First-principles data

HZO (space group Pc), Si<sub>Hf</sub>-Sr<sub>Hf</sub> associate, atomically ordered alloy
functional: DFT-HSE06
metastable transition level above valence band (-1/-2): 1.34 eV
metastable transition level below conduction band (-1/-2): 4.25 eV

β-Si3N4 (space group P63/m), Si on N's site
functional: PBE0
metastable transition level above valence band (+1/0): 4.06 eV
metastable transition level above valence band (0/-1): 3.18 eV

hexagonal lanthana, Zr<sub>La</sub>-v<sub>La</sub> associate
functional: DFT-HSE06
remark: the host may rearrange around Zr_La–v_La(0)
metastable transition level above valence band (0/-1): 2.27 eV
metastable transition level below conduction band (0/-1): 3.03 eV

magnesia, B<sub>Mg</sub>-B<sub>Mg</sub> associate
functional: DFT-HSE06
metastable transition level above valence band (+2/+1): 4.51 eV
metastable transition level below conduction band (+2/+1): 2.03 eV
metastable transition level above valence band (+1/0): 2.94 eV
metastable transition level below conduction band (+1/0): 3.61 eV